CsSc2Sb2 (I4/mmm)
functional: r²SCAN+rVV10
unit cell volume (10 atoms): 365.1 Å³

BaSrCa2Zn4Ge4 (C2/m)
functional: PBEsol
unit cell volume: 551.7 Å³
number of formula units Z: 2

Na$_2$TaNbO$_6$ (P4/mmm, tetragonal)
functional: AM05
volume of the conventional unit cell: 123.6 Å³
number of formula units Z: 1

TlInP$_2$Se$_6$ (P$\bar{1}$, triclinic)
functional: PBE0
remark: it relaxed far from the starting structure
cell volume (Z = 2): 602.6 Å³

PbLu$_6$Y$_5$O$_{18}$ (Pm, monoclinic)
functional: r²SCAN
cell volume V: 877.8 Å³
number of atoms in the cell: 60
volume per atom: 14.63 Å³

ScCo$_2$Sn (Fm$\bar{3}$m, cubic)
functional: OFR2
volume of the conventional unit cell (16 atoms): 230.7 Å³
volume per atom: 14.42 Å³

Hf$_2$Co (I4/mcm, tetragonal)
functional: r²SCAN
cell volume V: 213.5 Å³
number of formula units Z: 4
volume per atom: 17.79 Å³

CsHgNpTe$_3$ (Cmcm, orthorhombic)
functional: r²SCAN+rVV10
unit cell volume (Z = 4): 907.7 Å³